DFT results

Calculations on silver bromide (111) on a palladium thiophosphate (0001) substrate with r2SCAN+rVV10 yield an ideal work of separation (W_sep) of 0.53 J/m2, a shortest interatomic distance across the interface of 2.62 Å and an interfacial dipole of 0.38 eV.